At the r2SCAN level, an Al_{Cu} center in Cu2 Se4 Sn1 Zn1 (I-42m) (on 1 of 8 sublattice sites) shows a lattice constant a of 5.765 Å, a lattice constant c of 11.40 Å, a mean distance from the doped site to its 4 nearest neighbours of 2.425 Å and a change in volume per atom of 2.387 %.
According to r2SCAN, C4H10Cl2N6O4Zn (P21/c) has a r2SCAN gap without the coupling of 5.05 eV.
According to r2SCAN+rVV10, P2 S6 Sn1 (R3) (at T = 300 K) has a median free path (heat carriers) of 76 nm, a median speed (heat carriers) of 2.8 km/s and a median lifetime (heat carriers) of 23 ps.
According to r2SCAN+rVV10, Ag2 Ca1 Si1 Te4 (I222) has an absorption of a small sphere in water (400 to 700 nm) of 5.1 μm²/μm³ and an absorption of a small sphere in water (700 to 1350 nm) of 0.57 μm²/μm³.
At the AM05 level, D03-ordered Fe3Al shows a magnetic moment of 1.45 μB per atom. In the lab, it shows a saturation moment per atom of 1.3 μB.
According to r2SCAN, PtAuF6 (C2/c) has a site moments (Pt) of 0.03 μB and a site moments (Au) of 0.56 μB.
At the MACE-MPA-0 (machine-learned potential) level, the (001) surface plane of Ge2 Sn1 (I41/amd) (d_slab = 9.0 Å, hydrogen termination) shows a surface energy relative to the bulk and H2 molecules of 0.404 J/m².
According to r2SCAN+U+rVV10, WTeCl9 (P-1) has an elastic constant (C24) of 0.1 GPa, an elastic constant (C25) of -0.3 GPa, an elastic constant (C26) of 0.4 GPa, an elastic constant (C34) of -0.1 GPa, an elastic constant (C35) of -2.6 GPa and an elastic constant (C36) of -0.2 GPa.